Simulation summary

Ga2HgCaCl8 (space group #148)
functional: r2SCAN+rVV10
⟨V_Bader⟩(Ca): 13.4 Å3
⟨V_Bader⟩(Hg): 39.2 Å3
⟨V_Bader⟩(Ga): 11.0 Å3
⟨V_Bader⟩(Cl): 31.3 Å3

AgLaSb (space group #194)
functional: r2SCAN+rVV10
reflectivity at 450 nm: 43 %
reflectivity at 550 nm: 47 %
reflectivity at 633 nm: 49 %
reflectivity at 650 nm: 49 %

MoNb2TaSe8 (space group #25), neutral vacant selenium site (VSe) (site 1 of 4), 24-site supercell, all Δμ = 0 relative to the elemental phases
functional: r2SCAN+rVV10
E_form: 2.41 eV

ordered In0.875Al0.125As (space group #216), cerium at the indium position (CeIn), Wyckoff site 4a, (x, y, z) = (0, 0, 0), atomic chemical potentials minimizing the defect formation energy
functional: r2SCAN+rVV10 with HSE06 band edges
formation energy in the +1 charge state with the Fermi level at the valence band maximum: 1.99 eV
formation energy in the 0 charge state with the Fermi level at the valence band maximum: 2.17 eV

Au2La3Ge2 (space group #12)
functional: r2SCAN
Drude plasma frequency: 2.86 eV
Fermi velocity vF (rms): 3.04 ×10⁵ m/s
λ × ρ0: 20.2 ×10⁻¹⁶ Ω m²
min. plasma freq.: 2.40 eV
maximum plasma frequency: 3.52 eV
ρ × λ (best axis): 14.0 ×10⁻¹⁶ Ω m²

BiHf (space group #198)
functional: r2SCAN
Vzz at the Hf nucleus: 8.15 ×10²¹ V/m²
EFG asymmetry parameter η at the Hf site: 0.00
Hf quadrupolar coupling constant CQ (absolute value): 664 MHz
Hf NQR frequency ν_NQR (highest line): 142 MHz
Vzz at the Bi nucleus: -13.7 ×10²¹ V/m²
EFG asymmetry parameter η at the Bi site: 0.00

ordered CsK0.5Rb0.5AuP (space group #6), P = 4 GPa
functional: PBEsol
lowest zone-center optical phonon frequency (negative if imaginary): 47.03 1/cm

HgBr2·H2O (space group #36)
functional: r2SCAN+rVV10 shifted to the HSE06 gap
threshold energy for direct absorption of 1 per micrometer: 3.94 eV
calculated E_onset − Eg: 0.67 eV
threshold energy for direct absorption of 10 per micrometer: 4.91 eV
direct optical absorption coefficient α at λ = 589 nm: 0.00 per μm
ideal PCE at 0.5 μm absorber thickness (direct transitions only): 0.1 %

Pt3ScSr2Ge4 (space group #115)
functional: r2SCAN
Sc quadrupolar coupling constant CQ (absolute value): 4.82 MHz
Sc NQR frequency ν_NQR (highest line): 1.03 MHz

MgCaSr2 (space group #99)
functional: r2SCAN
modulus of elasticity in shear: 9.5 GPa
E-modulus: 23.9 GPa
Poisson's ratio σ: 0.26
mass per unit volume: 2.28 g/cm³
bulk modulus (K): 16.7 GPa
universal anisotropy: 1.0

chalcopyrite CdSnP2 (space group I-42d), (110) surface
functional: r2SCAN+rVV10
E_surf: 0.83 J/m^2

NaTl-type CdLi (space group #227)
functional: r2SCAN
remark: metallic, and in good metals electrons carry most of the heat
B/G ratio: 2.21
longitudinal speed of sound: 3.44 km s⁻¹
transverse speed of sound: 1.83 km s⁻¹
average sound velocity: 2.05 km s⁻¹
Debye temperature: 230 K
lower limit of lattice thermal conductivity: 0.56 W/m·K

Ba4SbAs (space group P4/mmm)
functional: HSE12
bulk modulus K: 27 GPa

IrRuNi2 (space group #119)
functional: r2SCAN
ε2^inter(3 eV): 19
ε2^inter(5 eV): 5.6

IrRhTa6 (space group #200)
functional: PBEsol + SOC
temperature coefficient of resistivity at 300 K: 0.36 % per K
specific electrical resistance at 77 K: 4.5 micro-ohm cm
300 K resistivity of a 8 nm line along the most conductive of the three axes: 49 micro-ohm cm
current-weighted MFP at 300 K: 6.9 nm
Drude momentum relaxation time at 300 K: 14 fs
κe (Wiedemann–Franz, 300 K): 27 W/m·K

Cu2Si2As3P (space group C2)
functional: r2SCAN
rms Fermi velocity: 4.39 10⁵ m/s
plasma frequency along the a axis: 3.67 eV
b-axis plasma energy ħω_p: 3.63 eV
c-axis plasma frequency: 3.59 eV